{"formula": "silver cyanate (AgOCN)", "sg": "P21/m", "xc": "DFT (r2SCAN)", "unit cell volume [Å³]": 119.0, "number of formula units Z": 2}
{"formula": "TiIrAl3", "sg": "P3m1", "xc": "r²SCAN+rVV10+SOC", "conventional cell volume (Z = 1) [Å³]": 83.80}